DFT results

half-Heusler PbNiTi by EAM (force field) → unit-cell volume (Z = 4) 265.5 Å³
Ti6Mn3TlIn2 [Cmmm] by PET-OMat-S (machine-learned potential) → volume of the unit cell 394.8 Å³, number of atoms in the cell 24
Sc4SbTe4 [I4/m] by r2SCAN+rVV10 → unit-cell volume 495.4 Å³, number of atoms in the cell 18
AlWMoNb3 [Cm] by PET-OMat-S (machine-learned potential) → volume of the unit cell (Z = 2) 205.7 Å³, volume per atom 17.14 Å³
Ti2Pd3Ag [P4/mmm] by MACE-MPA-0 (machine-learned potential) → volume of the conventional unit cell (Z = 1) 96.99 Å³
Sc5Se4S2 [C2/m] by r2SCAN meta-GGA → unit cell volume 460.0 Å³, number of atoms in the cell 22
CuZrHf [I4mm] by GGA-PBEsol → volume of the conventional unit cell (Z = 2) 110.4 Å³
Zr2SrKO6 [P4/mmm] by SevenNet-0 (machine-learned potential) → unit cell volume 149.9 Å³, number of formula units Z 1
NbZrCl6 [Fm-3m] by SevenNet-0 (machine-learned potential) → conventional cell volume 990.9 Å³, number of atoms in the cell 32, volume per atom 30.97 Å³
LiInGeS4 [I-4] by HSE06 hybrid DFT → unit cell volume (Z = 2) 337.2 Å³, volume per atom 24.09 Å³
GeSi3 [C2/m] by r2SCAN meta-GGA → unit-cell volume 331.7 Å³, number of atoms in the cell 16
wurtzite CdSe [P63mc] by DFT-LDA → unit cell volume 108.0 Å³, number of formula units Z 2
Ni2PdIrSi4 [Pm] by GGA-PBEsol → conventional cell volume 104.7 Å³, number of atoms in the cell 8, volume per atom 13.09 Å³
KLuTe2 [R-3m] by BEEF-vdW → volume of the conventional unit cell (hexagonal axes) 430.1 Å³, number of atoms in the cell 12
InFe [Pm-3m] by r2SCAN meta-GGA → cell volume (Z = 1) 32.50 Å³
Rh3Sr4P [Pmm2] by DFT-LDA → unit cell volume 201.7 Å³, number of formula units Z 1
Mg3HgS4 [I-42m] by r2SCAN+rVV10 → unit cell volume 371.0 Å³, number of formula units Z 2, volume per atom 23.19 Å³
Al2RuFe [P4/mmm] by r2SCAN meta-GGA → conventional cell volume (4 atoms) 51.42 Å³, volume per atom 12.85 Å³
Zn3Mg2S3Te2 [R3m] by PET-OMAD-S (machine-learned potential) → volume of the conventional unit cell (hexagonal axes) 721.9 Å³, number of formula units Z 3
Sr2AuHg3 [Imm2] by r2SCAN meta-GGA → volume of the conventional unit cell (Z = 2) 335.5 Å³
Sr3P2H4 [P21/m] by r2SCAN meta-GGA → unit cell volume 358.0 Å³, number of formula units Z 2, volume per atom 19.89 Å³
Ti2NiPt [P4mm] by DFT-LDA → cell volume 55.95 Å³, number of formula units Z 1
AlRe [Pm-3m] by DFT-LDA → volume of the unit cell (2 atoms) 27.41 Å³
Co2CsF6 [Fd-3m] by r2SCAN meta-GGA → unit cell volume (Z = 8) 1095 Å³